Calculated properties

Task: estimate the GGA-PBEsol result for FeCo₂Si in Pm3̄m, no. 221.
Answer: unit-cell volume 169.7 Å³ and number of atoms in the cell 16

Task: estimate the r²SCAN result for La2Ni4IrSn3 in P-4m2.
Answer: unit-cell volume 194.7 Å³, number of atoms in the cell 10 and volume per atom 19.47 Å³

Q: What does GGA-PBEsol give for BiV₁₅ in Pm3̄m, no. 221?
A: The unit-cell volume (Z = 1) is 217.8 Å³.

Q: What does SevenNet-l3i5+D3(BJ) (machine-learned potential) give for cubic Sc₂O₃ in Ia3̄, no. 206?
A: The unit-cell volume is 956.3 Å³, the number of formula units Z is 16 and the volume per atom is 11.95 Å³.

Q: What does GGA-PBEsol give for NiGe₂ in Fm3̄m, no. 225?
A: The unit-cell volume is 182.5 Å³, the number of formula units Z is 4 and the volume per atom is 15.21 Å³.

Q: What does GGA-PBEsol give for TiBaO₃ in P6₃/mmc, no. 194?
A: The unit-cell volume is 144.5 Å³ and the number of formula units Z is 2.

Q: What does PET-MAD-S 1.6 (machine-learned potential) give for hcp Mg in P6₃/mmc, no. 194?
A: The unit-cell volume is 45.53 Å³ and the number of atoms in the cell is 2.

Task: estimate the GGA-PBEsol result for NaLaZr2O6 in R3.
Answer: unit-cell volume (hexagonal axes, 30 atoms) 403.4 Å³

Q: What does HSE give for LiCsS in P2₁/m, no. 11?
A: The unit-cell volume (Z = 2) is 212.3 Å³ and the volume per atom is 35.39 Å³.

Task: estimate the r²SCAN result for In6S7 in P21/m.
Answer: unit-cell volume (26 atoms) 609.2 Å³

Task: estimate the r²SCAN result for YNi4Zn in Cmmm.
Answer: unit-cell volume (Z = 2) 164.5 Å³

Task: estimate the r²SCANh result for VF4 in P21/c.
Answer: unit-cell volume 127.6 Å³ and number of atoms in the cell 10

Task: estimate the SevenNet-l3i5 (machine-learned potential) result for Ni₂Co₂Ru in C2/m, no. 12.
Answer: unit-cell volume 113.5 Å³ and number of formula units Z 2

Task: estimate the HSE result for RuTeSe in Pmn2₁, no. 31.
Answer: unit-cell volume 121.9 Å³ and number of atoms in the cell 6

Q: What does r²SCAN+D3(BJ)-ATM give for AlSr₂AsO₆ in Fm3̄m, no. 225?
A: The unit-cell volume is 426.4 Å³ and the number of atoms in the cell is 40.

Q: What does r²SCAN+U give for NiAs₂O₆ in P3̄1m, no. 162?
A: The unit-cell volume is 87.84 Å³, the number of atoms in the cell is 9 and the volume per atom is 9.760 Å³.